- UTa2OS6Cl6 (space group P-1, No. 2): r²SCAN+rVV10 elastic constant C11 30.1 GPa, elastic constant C12 7.7 GPa, elastic constant C13 13.7 GPa, elastic constant C22 23.2 GPa, elastic constant C23 10.6 GPa, elastic constant C33 18.9 GPa